First-principles data

With mTASK, we obtain for ordered In$_{0.6}$Ga$_{0.4}$As$_{0.2}$Sb$_{0.8}$ in Imm2, #44 a median ħω of optical transitions of 3.715 eV. With r2SCAN, we obtain for ordered Cs$_{0.5}$Rb$_{0.5}$LaO$_{2}$ in P$\bar{6}$m2, #187 (-2% uniaxial strain along [1-100]) a median ħω of optical transitions of 9.025 eV, a total energy per atom referenced to zero strain of 3.419 meV per atom and a σ (uniaxial, tension positive) of -2.568 GPa. Calculations on lithium thiogallate in I$\bar{4}$2d, #122 with PBEsol yield a median ħω of optical transitions of 6.184 eV. With HSE06+BSE, we obtain for cubic perovskite KTO a median ħω of optical transitions of 6.163 eV. Calculations on BaAlInPo$_{4}$ in P422, #89 with HSE06 yield a median ħω of optical transitions of 4.146 eV. Calculations on In$_{5}$Sb$_{3}$S$_{3}$ in Pmm2, #25 with HSE06 yield a median ħω of optical transitions of 4.433 eV. With LDA, we obtain for chalcopyrite CdGeP2 in I-42d (+2.4% biaxial strain in the (110) plane) a median ħω of optical transitions of 3.193 eV. With r2SCAN+D3(BJ), we obtain for C$_{2}$H$_{3}$AuClN in P2$_{1}$/m, #11 a median ħω of optical transitions of 8.511 eV. With GAM, we obtain for ordered Zn$_{0.5}$Cd$_{0.5}$S$_{0.5}$Se$_{0.25}$Te$_{0.25}$ in Aem2, #39 a median ħω of optical transitions of 4.739 eV and an E − E(C2 ordering) of 7.553 meV per atom.